First-principles data

We ran DFT-PBEsol on LaNiAl₃ (I4mm) and found that its conventional cell volume (10 atoms) is 188.7 Å³.
When Cs₂SiAs₂ (Ibam) is calculated with r2SCAN+rVV10, the unit cell volume (20 atoms) is 699.0 Å³.
We ran PBEsol+U on MgCdZnO₃ (Cm) and found that its unit-cell volume (12 atoms) is 152.2 Å³.
We ran PET-OMat-S (machine-learned potential) on Li2IrO3 (C2/m) and found that its cell volume is 317.5 Å³ and its number of atoms in the cell is 24.
We ran PET-MAD-S 1.6 (machine-learned potential) on SrMg₂Au₂Pb₂ (R3̄m) and found that its cell volume (hexagonal axes, 21 atoms) is 523.6 Å³ and its volume per atom is 24.94 Å³.
We ran DFT-r2SCAN on MnRhSb (F-43m) and found that its volume of the conventional unit cell (Z = 4) is 227.0 Å³ and its volume per atom is 18.92 Å³.
We ran HISS on Ti₂PdNiZn₂In₂ (P4̄m2) and found that its volume of the unit cell is 124.7 Å³ and its number of atoms in the cell is 8.
We ran DFT-r2SCAN on SnSiO₄ (I4̄) and found that its volume of the unit cell is 214.5 Å³, its number of formula units Z is 2 and its volume per atom is 17.88 Å³.
We ran DFT-r2SCAN on CeVB3 (P21/m) and found that its unit-cell volume (Z = 2) is 109.2 Å³ and its volume per atom is 10.92 Å³.
We ran HSEsol on MgMoN₂ (P6₃/mmc) and found that its volume of the unit cell is 74.80 Å³ and its number of atoms in the cell is 8.
When delafossite LaCuO2 (R-3m) is calculated with DFT-PBEsol, the unit cell volume (hexagonal axes, Z = 3) is 212.2 Å³.
We ran DFT-r2SCAN on TiRh₂In (P4/mmm) and found that its cell volume V is 62.48 Å³, its number of atoms in the cell is 4 and its volume per atom is 15.62 Å³.